DFT results

Mo₃SSe₅ (space group #156) by rVV10 => volume of the conventional unit cell 186.4 Å³, number of formula units Z 1
RbHg2GaTe4 (space group I222) by r²SCAN => unit-cell volume 607.8 Å³, number of atoms in the cell 16, volume per atom 37.99 Å³
BaSnTeO₆ (space group #188) by SevenNet-l3i5 (machine-learned potential) => unit-cell volume (Z = 2) 297.9 Å³
Ca4V3O10 (space group I4/mmm) by SevenNet-0 (machine-learned potential) => cell volume V 404.2 Å³, number of atoms in the cell 34
Li₂CdGeS₃Se (space group #8) by SevenNet-0 (machine-learned potential) => cell volume (Z = 2) 361.5 Å³
In₃AlP₄ (space group #115) by RPBE => conventional cell volume 205.7 Å³, number of atoms in the cell 8
BS (space group #42) by PET-MAD-S 1.6+D3(BJ) (machine-learned potential) => unit-cell volume (Z = 8) 218.7 Å³
Ba₂ThS₃ (space group #164) by PBEsol => volume of the unit cell 165.8 Å³, number of atoms in the cell 6